DFT results

According to DFT (r2SCAN), triclinic La₂GeO₄(CO₃) in No. 2 (T = 300 K) has a κ_L,a of 2.5 W/(m K), a κ_ph ∥ b of 2.2 W/(m K) and a c-axis lattice thermal conductivity of 2.2 W/(m K). According to DFT (r2SCAN), chalcopyrite ZnSiP₂ (T = 300 K) has a κ_L,a of 28 W/(m K), a κ_ph ∥ b of 28 W/(m K) and a c-axis lattice thermal conductivity of 28 W/(m K).